Calculated properties

Q: What does revPBE+D3 give for chalcopyrite CdGeAs2 (space group I-42d)?
A: The lattice constant a is 5.952 Å and the cell parameter along the c axis is 11.200 Å.
When it is measured, a = 5.943 Å.